Simulation summary

[DFT-r2SCAN] PuNi3-type YIr3, (01-12) surface: surface energy per unit area = 2.14 J m-2
[DFT-r2SCAN] CaNi4Cu (P-6m2): elastic stiffness constant C11 = 207 GPa, elastic stiffness constant C12 = 86.1 GPa, elastic stiffness constant C13 = 88.1 GPa, elastic stiffness constant C33 = 275 GPa, elastic stiffness constant C44 = 68.5 GPa
[DFT-r2SCAN] BaCr2P2 (I4/mmm): ⟨q_Bader⟩(Ba) = 1.34 e, ⟨q_Bader⟩(Cr) = 0.83 e, ⟨q_Bader⟩(P) = -1.50 e
[r2SCAN+rVV10] Fm-3m Pt(110) on P-4m2 AlInAs2(112) [zincblende (110)], fit 3: minimum interfacial distance = 2.35 Å, interface dipole potential = 0.885 eV